rVV10 run on monoclinic Mn₂GeCl₆ (space group C2/m, no. 12) (remark: other calculations of this phase find no net moment) finished: magnetic moment per formula unit = 10.00 μB
r²SCAN+rVV10 run on triclinic C₁₂H₁₂Cl₄N₂O₂Pu (space group P1̄, no. 2) finished: net magnetic moment = 2.00 μB per formula unit
DFT-PBEsol run on hexagonal Mo₂Ga₂C (space group P6₃/mmc, no. 194) finished: total magnetic moment = 0.00 μB per formula unit
DFT-r2SCAN run on rhombohedral CuCd₇Rh₁₅TiO₃₂ (space group R3m, no. 160) finished: magnetic moment = 0.00 μB/formula unit